DFT results

[r²SCAN] Lu6Mo2Fe9Al (No. 164): net magnetic moment = 0.00 μB per formula unit
[r2SCAN+rVV10] La2Rh2Zn (No. 15): net magnetic moment = 0.00 μB per formula unit
[r²SCAN] MgZrNi4 (No. 216): net magnetic moment = 0.00 μB per formula unit
[PBE+U] NiVO3F (No. 11): net magnetic moment = 0.00 μB per formula unit
[HSE06] K2CN2 (No. 12): net magnetic moment = 0.00 μB per formula unit
[HSE06] tetragonal inverse spinel Mg2SnO4: net magnetic moment = 0.00 μB per formula unit
[r²SCAN] Ir2Cu (No. 164): net magnetic moment = 0.00 μB per formula unit
[r²SCAN] Ca2RhH6 (No. 225): net magnetic moment = 0.00 μB per formula unit
[r²SCAN] LiHoW2O8 (No. 15) (remark: 4f moments left out): net magnetic moment = 0.00 μB per formula unit
[r²SCAN] ZnMo2O5 (No. 71): net magnetic moment = 0.00 μB per formula unit
[HSE06] Sr2DyTaO6 (P21/c) (remark: 4f moments left out): net magnetic moment = 0.00 μB per formula unit
[PBE0] CoAlF5 (Immm): net magnetic moment = 0.00 μB per formula unit